## Ni4Ir2GaSi (space group P-4m2, tetragonal)
r2SCAN results
volume of the conventional unit cell: 96.32 Å³
number of formula units Z: 1
volume per atom: 12.04 Å³

## CsVF6 (space group Cmc21)
r2SCAN+rVV10 results
volume of the conventional unit cell (Z = 4): 580.5 Å³

## WPt (space group Amm2, orthorhombic)
MACE-MPA-0 (machine-learned potential) results
volume of the conventional unit cell: 186.2 Å³
number of formula units Z: 6

## FeSi2 (space group C2/m, monoclinic)
r2SCAN results
volume of the conventional unit cell (Z = 4): 144.5 Å³
volume per atom: 12.04 Å³

## Cd3Zn3Se2Te4 (space group Cm)
r2SCAN+D3(BJ) results
volume of the conventional unit cell: 700.1 Å³
number of formula units Z: 2
volume per atom: 29.17 Å³

## LuZrBi2 (space group P-3m1)
r2SCAN+rVV10 results
volume of the conventional unit cell (Z = 1): 113.1 Å³
volume per atom: 28.27 Å³

## ordered Ge0.375Si0.625 (space group Amm2, orthorhombic)
MACE-MPA-0 (machine-learned potential) results
volume of the conventional unit cell (16 atoms): 342.1 Å³

## Fe7Co2 (space group P-3m1, trigonal)
PBEsol results
volume of the conventional unit cell: 99.11 Å³
number of formula units Z: 1
volume per atom: 11.01 Å³

## Mn12Ru17 (space group I-43m, cubic)
r2SCAN results
volume of the conventional unit cell (Z = 2): 773.1 Å³

## Cs2LuAlO4 (space group P21)
r2SCAN results
volume of the conventional unit cell (Z = 2): 318.1 Å³

## W2NbAl9 (space group P-1, triclinic)
PBE results
volume of the conventional unit cell (Z = 1): 185.6 Å³

## GdCoPb5 (space group P4/mmm, tetragonal)
PET-OMat-S (machine-learned potential) results
volume of the conventional unit cell (Z = 1): 189.0 Å³